{"formula": "BaSrTi2O6", "sg": "I4mm", "xc": "r²SCAN", "bulk modulus [GPa]": 134}
{"formula": "trigonal CaTiIrO6", "sg": "P-31c", "xc": "r²SCAN", "bulk modulus [GPa]": 103}